DFT results

Formula & Symmetry & System & Theory & Remark & Result \\
\hline
PbLa2Br8 & C2/m & - & r2SCAN+rVV10 shifted to the HSE06 gap & - & refractive index n (λ → ∞) 2.08; clamped-ion dielectric permittivity ε(∞) 4.31; optical constant n at 589 nm 2.15; long-wavelength Δn 0.134; Δn at 589 nm 0.160; Abbe's number 19 \\
YTi$_{4}$Co$_{5}$ & P4/mmm, No. 123 & - & r²SCAN & - & bulk modulus B 138 GPa \\
Hf$_{3}$Co$_{4}$Ge$_{2}$Si$_{2}$ & C2/m, No. 12 & Sc dopant on a Hf site (Sc$_{\mathrm{Hf}}$) (6-fold site), 1 in 9 & r2SCAN+SOC & - & N(E) within ~0.4 eV of E$_{F}$ 0.603 states/eV per atom \\
BeHg$_{3}$TeS$_{3}$ & R3m, No. 160 & -2.4% uniaxial strain along [1-100] & DD-r2SCANH & - & calculated direct band gap 1.301 eV \\
crystalline Zn$_{3}$Ag–a-Al$_{2}$O$_{3}$ interface, interfacial oxygen 2 nm⁻² & - & - & r²SCAN & a learned potential made the glass; this method failed its lab check & EWF 4.472 eV \\
Na$_{2}$LiSb & F-43m, No. 216 & - & HSE06 & - & calculated energy band gap 1.24 eV \\
Na3Ge5SbO14 & P321 & (10-10) surface & r²SCAN & - & surface energy σ 1.26 J/m^2 \\
RbVO(PO$_{4}$) & P2$_{1}$2$_{1}$2$_{1}$, No. 19 & - & HSE06 & - & clamped-ion dielectric permittivity ε(∞) 2.57; refractive index 1.60; optical anisotropy Δn 0.094; sub-bandgap reflectance 0.054; electronic part of the polarisability (α$_{el}$) 10.3 Å³ per formula unit \\
C$_{9}$H$_{16}$DyNaO$_{9}$ & P-1, No. 2 & - & r2SCAN+rVV10 shifted to the HSE06 gap & - & refractive index n (λ → ∞) 1.57; clamped-ion dielectric permittivity ε(∞) 2.45; optical constant n at 589 nm 1.58; long-wavelength Δn 0.060; Δn at 589 nm 0.064; Abbe's number 62 \\
Be$_{2}$OS & I-42d, No. 122 & - & r²SCAN & - & bulk modulus B 143 GPa \\
MoGe$_{2}$ (10-10) & P6$_{2}$22, No. 180 & - & r²SCAN & - & surface energy σ 1.47 J/m^2 \\
Ba$_{8}$Pd$_{3}$Pt$_{2}$ & C2/m, No. 12 & - & r²SCAN & - & D(E$_{F}$) 0.49 per eV per atom \\
CsLaNb2O7 & Pmc21 & - & HSE06 & - & calculated energy band gap 3.71 eV \\
Y$_{6}$Si$_{2}$SbSe$_{3}$ & C2/m, No. 12 & - & r2SCAN+rVV10 & - & shear modulus G 48.4 GPa; E-modulus 119 GPa; transverse contraction ratio 0.23; D$_{calc}$ 5.17 g/cc; modulus of hydrostatic compression 72.9 GPa; Ranganathan–Ostoja-Starzewski anisotropy index 0.59 \\
NiZnAs & F-43m & - & r²SCAN & metallic, and in good metals electrons carry most of the heat & κ$_{e}$ (Wiedemann–Franz, 300 K) 38 W m⁻¹ K⁻¹; Pugh's ductility index (B/G) 3.65; longitudinal acoustic velocity 4.58 km/s; S-wave velocity V$_{S}$ 2.05 km/s; mean acoustic wave velocity 2.32 km/s; Debye characteristic temperature 281 K; κ$_{L}$,min 0.80 W m⁻¹ K⁻¹ \\
CaMgPH & P4/nmm, No. 129 & - & HSE06 & - & lowest optical phonon frequency at Γ (imaginary shown as negative) 84.89 cm-1 \\
SrPtCl$_{6}$ & R-3m, No. 166 & on the lattice of SrPtBr6 & r2SCAN+D3(BJ) & - & calculated energy band gap 2.18 eV \\
MgZnNiF$_{6}$ & P-31c, No. 163 & - & r2SCAN+U & - & magnesium phonon band centre 352 cm-1; zinc phonon band centre 193 cm-1; nickel phonon band centre 224 cm-1; fluorine phonon band centre 311 cm-1 \\
FeAu2ScO6 & C2/c & - & r2SCAN+U & - & C46 30.1 GPa \\
NaHoP$_{4}$O$_{12}$ & P2$_{1}$/c, No. 14 & - & HSE06 & 4f levels left out & calculated direct gap E$_{g}$^dir 7.70 eV \\
Ni2RhAl3 & P4/mmm & - & r²SCAN & - & real dielectric function ε$_{1}$(633 nm) -3.0; ε″(633 nm) 8.8 \\
Li$_{4}$BaB$_{2}$N$_{4}$ & P-1, No. 2 & - & r²SCAN & - & electron band mass 1.20 m_e \\
Ruddlesden–Popper Sr$_{3}$V$_{2}$O$_{7}$ & - & - & r2SCAN+U & - & principal component of the electric field gradient at the vanadium site 6.31 ×10²¹ V/m²; EFG asymmetry parameter η at the V site 0.00; absolute value of the nuclear quadrupole coupling constant of vanadium 7.94 MHz; highest-frequency V NQR line 1.70 MHz \\
SrCaMgZn & P4mm, No. 99 & - & r²SCAN & - & absolute value of the nuclear quadrupole coupling constant of calcium 0.748 MHz; highest-frequency Ca NQR line 0.160 MHz; principal component of the electric field gradient at the magnesium site -0.22 ×10²¹ V/m²; EFG asymmetry parameter η at the Mg site 0.00; absolute value of the nuclear quadrupole coupling constant of magnesium 1.04 MHz; highest-frequency Mg NQR line 0.312 MHz \\
Sc$_{3}$Hf$_{4}$NbN$_{8}$ & P4/mmm, No. 123 & - & LDA & - & total magnetic moment per atom 0.00 μB/atom \\
Ba$_{2}$HfF$_{8}$ & Cm, No. 8 & - & r²SCAN & - & energy offset between the first and second valence bands 0.00 eV \\
Zn$_{2}$SnP$_{2}$Te (116) & I-4m2, No. 119 & - & r2SCAN+rVV10 & - & surface energy σ 0.74 J/m^2 \\
Mg5InSn6 & Immm & - & r²SCAN & metallic, and in good metals electrons carry most of the heat & Pugh's ductility index (B/G) 4.96; longitudinal acoustic velocity 3.41 km/s; S-wave velocity V$_{S}$ 1.36 km/s; mean acoustic wave velocity 1.54 km/s; Debye characteristic temperature 159 K; κ$_{L}$,min 0.41 W m⁻¹ K⁻¹ \\
CsP$_{3}$O$_{8}$ & P-3, No. 147 & - & r²SCAN & - & volume 13.8 Å³ per atom \\
Sr$_{5}$O(AsO$_{4}$)$_{3}$ & P6$_{3}$/m, No. 176 & - & r2SCAN and HSE06 & - & ω$_{LO}$,max 875 cm-1 \\
Hf$_{2}$CoCu & Fm-3m, No. 225 & - & r²SCAN & - & R(450 nm) 42 %; R(550 nm) 46 %; R(633 nm) 52 %; R(650 nm) 51 % \\
a-Al$_{0.7}$Mg$_{0.3}$O$_{1.176}$N$_{0.116}$ & - & - & r²SCAN & a learned potential made the glass & static dielectric constant 8.841 \\